Within DFT (LDA), NiAs-type ScTe is found to have a cell volume V of 94.78 Å³ and a number of atoms in the cell of 4.

xenotime YPO4 was studied in DFT-PBEsol, where its cell volume V equals 284.5 Å³ and its number of formula units Z equals 4.

monoclinic Al2KGeAs in #14 was studied in r2SCAN+rVV10, where its conventional cell volume equals 480.2 Å³ and its number of atoms in the cell equals 20.

Within PET-OMAD-S (machine-learned potential), C14 Cr2Ta is found to have a conventional cell volume of 161.3 Å³ and a number of formula units Z of 4.

Ca2PtHfSi2O10 in P-1 was studied in DFT (r2SCAN), where its unit cell volume (32 atoms) equals 388.8 Å³ and its volume per atom equals 12.15 Å³.

BaGe2O5 in Cmce was studied in DFT (r2SCAN), where its unit cell volume equals 786.6 Å³ and its number of atoms in the cell equals 64.

Within DFT-PBEsol, tetragonal Al4CuRh3 in #123 is found to have a unit cell volume of 104.6 Å³, a number of formula units Z of 1 and a volume per atom of 13.08 Å³.

cubic AgLu2Mg in #225 was studied in DFT-PBEsol, where its cell volume V (16 atoms) equals 367.6 Å³.